Computed values

cubic lithium cadmium germanide Li2CdGe (Fm-3m) by r²SCAN -> lightness (L*) 88, CIELAB red-green coordinate a* -5, colour coordinate b* -3, chroma (C*_ab) 6
triclinic mercury gallium bromide HgGaBr4 (P-1) by HSE06+D3(BJ) -> calculated E_g^dir 3.598 eV, hole effective mass (harmonic mean over directions) 1.140 m_0, Voigt–Reuss–Hill shear modulus 7.16 GPa, isotropic Young's modulus in the Voigt–Reuss–Hill (VRH) scheme 18.07 GPa, ν_H 0.262
monoclinic Cu2HgGeTeS2Se (Cm) by r²SCAN -> average distance d_avg from S to the 4 nearest atoms 2.392 Å, average distance d_avg from Te to the 4 nearest atoms 2.614 Å
cubic Cr4GeTe8(110) slab (F-43m), outermost layer CrTe2, subsurface Cr2GeTe4 by r²SCAN+rVV10 -> Cr magnetic moment (topmost sites, within atomic spheres) 2.53 μ_B
cubic magnesium nickel boride Mg2Ni6B (Fm-3m) by r²SCAN -> lightness (L*) 81, CIELAB red-green coordinate a* -1, colour coordinate b* 7, chroma (C*_ab) 7
R-3 ZnPtF6(01-12) on P42/mnm MgTa2O6(101) by r²SCAN+rVV10 with HSE06 band edges -> valence band offset (ZnPtF6 relative to MgTa2O6) -1.03 eV, conduction band offset (ZnPtF6 relative to MgTa2O6) -1.20 eV
tetragonal potassium mercury fluoride KHgF4 (I4/mcm) by r²SCAN -> density-of-states mass of conduction electrons 37 m_0, electron effective density of states (Nc) at room temperature 5.6e+21 per cm³, gap to the next-higher conduction band in the same spin channel 0.00 eV, m*_DOS,h 29 m_0, VB effective density of states at room temperature 3.8e+21 per cm³, E(VB) − E(VB−1) in the spin channel of the valence-band maximum 0.00 eV
CdAl4As4Se (R3m) by r²SCAN+SOC -> equilibrium electron-hole pair density of the undoped crystal at 900 K 8.8e+14 per cm³
tetragonal Ba-Ag-Ga-Al compound Ba2Ag3GaAl4 (P-4m2) by r²SCAN -> stiffness matrix element C11 99.2 GPa, stiffness matrix element C12 25.3 GPa, stiffness matrix element C13 45.8 GPa, stiffness matrix element C33 71.4 GPa, stiffness matrix element C44 30.6 GPa, stiffness matrix element C66 17.9 GPa
C2H2N2Se (Pnma) by r²SCAN+D3(BJ) -> hole effective mass (harmonic mean over directions) 3.053 m_0
trigonal gold gallium antimonide Au4Ga3Sb3 (P3m1) by r²SCAN+SOC -> N(E) within ~0.4 eV of E_F 0.342 states/eV per atom
γ-ZrH (P42/mmc) by r²SCAN -> Fermi-level DOS projected onto Zr 4d orbitals (per eV per Zr atom) 0.76, Fermi-level DOS projected onto H 1s orbitals (per eV per H atom) 0.005
La3MgN (Pm-3m) by r²SCAN+rVV10 -> 450 nm reflectance 55 %, 550 nm reflectance 56 %, 633 nm reflectance 59 %, 650 nm reflectance 59 %
triclinic C28H20N6 (P-1) by r²SCAN+rVV10 shifted to the HSE06 gap -> calculated optical absorption onset relative to E_g 0.16 eV, optical absorption edge at 10 μm⁻¹ (direct transitions only) 4.16 eV, α_dir(589 nm) 0.00 per μm, ideal solar cell efficiency for a 0.5 μm thick absorber with direct absorption only 5.2 %
orthorhombic Nd-Zn-Sn compound Nd2Zn5Sn (Cmcm) by r²SCAN -> stiffness matrix element C44 35.7 GPa, stiffness matrix element C55 60.7 GPa, stiffness matrix element C66 46.2 GPa
monoclinic zirconium oxide, pair made of gallium at the zirconium position and chlorine at the oxygen position (Ga_Zr–Cl_O) by HSE -> binding energy for E_F = E_v + E_g/2 (positive = bound) 1.55 eV, binding energy for n-type limit, E_F = E_c (positive = bound) 1.52 eV, binding energy for neutral pair from neutral constituents (positive = bound) 5.62 eV
monoclinic C10H12BrNO3S (P21) by r²SCAN+SOC -> valence-band spin splitting 13 meV, valence-band spin-splitting strength α_v 0.05 eV Å, spin-splitting energy ΔE (CB) 0.00 meV
body-centered cubic metallic lithium, +1.2% uniaxial strain along [001] by GGA-PBEsol -> calculated band gap 0.00 eV; vs experiment: unstrained Li (bcc, Im-3m): band gap 0 eV (a metal, no gap)
Cd0.633Mg0.367CN2 (R-3m), random-alloy phase by r²SCAN -> formation enthalpy -0.28 eV atom⁻¹
orthorhombic zinc tin trioxide (Pnma) by r²SCAN -> distance to the convex hull 73 meV/atom, cohesive energy per atom 4.35 eV atom⁻¹, calculated density 7.01 g/cm^3, DFT+SOC formation energy -1.698 eV atom⁻¹
trigonal molybdenum germanide Mo2Ge (P-31m) by HSE -> volume 18.3 A^3/atom
rhombohedral manganese gold selenide MnAuSe2 (R-3m) by r²SCAN -> Fermi-level DOS including spin-orbit effects 0.28 per eV per atom
La2MoO6 (I41/acd), electrons by HSE06+SOC -> Seebeck coefficient (1e+18 cm⁻³ doping, 900 K) -771 μV/K, Seebeck coefficient (1e+19 cm⁻³ doping, 900 K) -573 μV/K, Seebeck coefficient (1e+20 cm⁻³ doping, 900 K) -375 μV/K, Seebeck coefficient (1e+21 cm⁻³ doping, 900 K) -183 μV/K
tetragonal rubidium palladium fluoride Rb2PdF5 (P4/mmm) by GGA-PBEsol -> lowest zone-centre optic mode frequency (negative when imaginary) 48.05 cm^-1
monoclinic barium bismuth oxide Ba4Bi2O (P21/m) by r²SCAN+rVV10 -> density-of-states mass of conduction electrons 0.27 m_0, electron effective density of states (Nc) at room temperature 3.4e+18 per cm³, energy separation between the two lowest conduction bands 0.46 eV, hole effective mass m_h* 0.69 m_0, m*_DOS,h 1.5 m_0, VB effective density of states at room temperature 4.6e+19 per cm³
CrRh3 (Pm-3m) by GGA-PBEsol -> total magnetic moment per atom 0.28 μ_B/atom
trigonal potassium mercury indium bromide KHgInBr6 (P312) by r²SCAN -> ε_s 8.9
CdCN2 (R-3m) by r²SCAN -> κ_l,avg (300 K) 7.360 W/mK, lattice thermal conductivity κ_L along c at room temperature 9.232 W/mK, direction-averaged lattice contribution to the thermal conductivity at room temperature with every element isotopically pure 7.428 W/mK
monoclinic yttrium cobalt silicide Y2CoSi2(20-1) slab (C2/m) by r²SCAN -> specific surface energy 1.02 J m-2
cubic La-Fe-Sn compound La12Fe6Sn (Im-3) by r²SCAN -> volume 28.9 A^3/atom
monoclinic gold oxide AuO (C2/m) by r²SCAN+rVV10 -> shear modulus μ 15.2 GPa, tensile modulus 42.1 GPa, Poisson ratio 0.39, calculated density 11.9 g/cm^3, bulk modulus under hydrostatic loading 39.2 GPa, universal elastic anisotropy index 29
monoclinic Al4SiO8 (C2/m), aluminum-on-silicon antisite defect (Al_Si) by HSE (remark: further charges may be stable) -> acceptor ionization energy (-/0) 0.70 eV, (-/0) charge transition level below the CBM 5.93 eV